Simulation summary

r2SCAN meta-GGA gives orthorhombic Li$_{4}$Sr$_{3}$As$_{2}$P$_{2}$ (space group Immm, #71) an electron effective mass for density of states calculations of 1.3 m_0, an effective density of states at the conduction band edge at 300 K of 3.9e+19 cm⁻³, an E$_{CB2}$ − E$_{CB1}$ of 1.11 eV, an effective mass of holes of 0.38 m_0, a valence band DOS mass of 0.49 m_0 and an effective density of states in the valence band at 300 K of 8.7e+18 cm⁻³. r2SCAN meta-GGA gives orthorhombic BaTb$_{2}$O$_{4}$ (space group Pnma, #62) (remark: 4f levels left out) an E$_{hull}$ of 0.0 meV atom⁻¹ and a ρ$_{calc}$ of 7.81 g cm⁻³. a learned potential, Reuss's bound at 300 K, on a structure that the potential relaxed and DFT didn't predicts that MgCu4Cd2 (space group R-3) has a bulk modulus in the Reuss approximation at 300 K computed with a machine-learned force field of 83.0 GPa. r²SCAN+rVV10 gives the (001) orthorhombic Sr$_{3}$Ag$_{4}$Sb$_{4}$ surface (space group Immm, #71) (a half layer of SrSb$_{2}$ termination above Sr) a Δz of surface Sr (positive away from the slab center) of 0.04 Å and a Δz of surface Sb (positive away from the slab center) of -0.06 Å. r2SCAN meta-GGA predicts that tetragonal K$_{2}$CaThF$_{8}$ (space group I-4m2, #119) has an electron effective mass for density of states calculations of 4.6 m_0, an effective density of states at the conduction band edge at 300 K of 2.4e+20 cm⁻³, an E$_{CB2}$ − E$_{CB1}$ of 0.01 eV, an effective mass of holes of 5.6 m_0, a valence band DOS mass of 5.0 m_0 and an effective density of states in the valence band at 300 K of 2.8e+20 cm⁻³. r²SCAN+U gives GaCrO3 (space group C2/c) (at 600 K) a κ$_{ph}$ of 13 W/(m K), a phonon thermal conductivity of the isotopically pure crystal of 13 W/(m K), a lattice thermal conductivity at a grain size of 100 nm of 7.2 W/(m K), a lattice thermal diffusivity (D$_{lat}$) of 3.6 mm²/s, a volumetric heat capacity at constant volume of 3.57 MJ/(m³ K) and an anharmonic phonon linewidth as a percentage of phonon frequency (weighted by heat capacity) of 1.3. r2SCAN meta-GGA gives rhombohedral Sc$_{3}$ZrFe$_{8}$ (space group R3m, #160) a Zr atomic magnetic moment μ(Zr) of -0.88 μB. r2SCAN meta-GGA predicts that monoclinic Ag$_{2}$In$_{2}$GeO$_{6}$ (space group C2/m, #12) (absolute temperature 600 K) has a κ$_{ph}$ of 4.5 W/(m K), a phonon thermal conductivity of the isotopically pure crystal of 4.5 W/(m K), a lattice thermal conductivity at a grain size of 100 nm of 3.2 W/(m K), a lattice thermal diffusivity (D$_{lat}$) of 1.7 mm²/s, a volumetric heat capacity at constant volume of 2.67 MJ/(m³ K) and an anharmonic phonon linewidth as a percentage of phonon frequency (weighted by heat capacity) of 6.4. r²SCAN+rVV10 shifted to the HSE06 gap predicts that triclinic C$_{5}$H$_{9}$N$_{9}$O$_{2}$S (space group P-1, #2) has a principal refractive index at 589 nm (43° from a) of 1.53, a refractive index (589 nm, 20° from c) of 1.86 and a refractive index at 589 nm for light polarized at 38° to b of 2.00. r2SCAN meta-GGA predicts that tetragonal Ag$_{2}$Al (space group I4/mmm, #139) has a minimum optical phonon frequency ω$_{min}$ at the Γ point (imaginary modes negative) of 123.9 cm^-1. r²SCAN+rVV10 gives rhombohedral ordered Cs$_{0.2}$Rb$_{0.8}$I (space group R-3m, #166) a K$_{0}$ of 12 GPa. r²SCAN with HSE06 band edges gives Al on the Mg site in monoclinic Mg$_{3}$Al$_{14}$O$_{24}$ (space group Cm, #8) (Wyckoff site 2a, (x, y, z) = (0.17, 0, 0.42), atomic chemical potentials minimizing the defect formation energy) (remark: further charges may be stable) an E$_{f}$(q = +1, E$_{F}$ = E$_{VBM}$) of -4.66 eV and an E$_{f}$(q = -1, E$_{F}$ = E$_{VBM}$) of 8.67 eV. r2SCAN meta-GGA predicts that rhombohedral In$_{3}$Al$_{2}$N$_{2}$P$_{3}$ (space group R3m, #160) (ε = +2.4% along [1-100], all other strain components zero) has a minimum optical phonon frequency ω$_{min}$ at the Γ point (imaginary modes negative) of 44.12 cm^-1. r²SCAN+rVV10 gives triclinic InSb$_{2}$Se$_{3}$ (space group P-1, #2) a K$_{0}$ of 34 GPa. r²SCAN+rVV10 with HSE06 band edges predicts that Pm-3m Cu3Au(100) on Pbca HfO2(010) (remark: this method failed a lab check: a barrier's change between two metals on one substrate) has an n-SBH of 1.42 eV and a p-SBH of 4.59 eV. r2SCAN meta-GGA gives monoclinic InGeF$_{7}$ (space group P2$_{1}$, #4) a b-axis hole mass m$_{h}$,b of 5.2 m_0 and an effective mass of holes at 4° to the a-axis of 12 m_0. r²SCAN+rVV10 gives Si$_{0.143}$B$_{0.857}$:H glass (9 at.% H, density 1.985 g/cm³) (remark: a learned potential made the glass; this method failed its lab check; its conductivities tend to be low) a κ at 300 K in the Allen-Feldman model of 0.838 W/(m K) and a thermal diffusivity κ/(ρc) at 300 K of 0.391 mm²/s. HSE06 hybrid DFT predicts that tetragonal YbSbO$_{4}$ (space group I4$_{1}$/amd, #141) has an elastic stiffness coefficient c$_{33}$ of 303.6 GPa, an elastic stiffness coefficient c$_{44}$ of 60.47 GPa, a Hill-averaged Poisson ratio of 0.332, a polycrystalline longitudinal sound velocity of 5.530 km/s, a speed of sound (shear waves, polycrystal) of 2.774 km/s and a θ$_{D}$^el of 384.0 K. HSE06 hybrid DFT gives interstitial Br in Si$_{3}$N$_{4}$ glass (⟨…⟩ over sites) (remark: this method missed its lab check in oxides; a learned potential made the glass; only 2 of 6 sites gave a value) an E$_{t}$ − E$_{V}$, vertical transition -1 → 0 of 0.44 eV and an E$_{CBM}$ − ε$_{vert}$(-1→0) of 3.74 eV. r2SCAN meta-GGA gives orthorhombic Ag$_{3}$Au$_{3}$In$_{2}$ (space group Pmmm, #47) (remark: metallic, and in good metals electrons carry most of the heat) a B/G of 5.10, a longitudinal speed of sound of 3.24 km/s, a transverse acoustic velocity of 1.28 km/s, an average sound velocity of 1.45 km/s, a Debye characteristic temperature of 164 K and a minimum lattice thermal conductivity κ$_{min}$ of 0.46 W/(m K). r²SCAN+rVV10 predicts that Ba2US6 (space group P42/nmc) has a saturation magnetization of 0.10 T. MACE-MPA-0 (machine-learned potential) gives hexagonal Ti$_{6}$Ge$_{2}$Si (space group P-62m, #189) an elastic stiffness coefficient c$_{44}$ of 107.7 GPa, a Hill-averaged Poisson ratio of 0.275, a polycrystalline longitudinal sound velocity of 6.969 km/s, a speed of sound (shear waves, polycrystal) of 3.882 km/s and a θ$_{D}$^el of 511.1 K. r²SCAN+rVV10 predicts that monoclinic InSiTe$_{3}$ (space group C2/m, #12) (absolute temperature 600 K) has an upper cut-off frequency enclosing 50% of the integrated spectral thermal conductivity κ(ω) for 100 nm grains of 31 cm^-1 and an upper cut-off frequency enclosing 90% of the integrated spectral thermal conductivity κ(ω) for 100 nm grains of 63 cm^-1. r2SCAN meta-GGA gives Li3Ba2TaN4 (space group C2/c) a Froehlich coupling parameter of the electron polaron of 2.62, a polaronic binding energy of a conduction electron of 113 meV, a polaron-renormalized electron effective mass of 1.8 m_0, a Fröhlich α (holes) of 4.10, a h⁺ polaron binding energy of 184 meV and an effective longitudinal optical phonon frequency of 42 meV.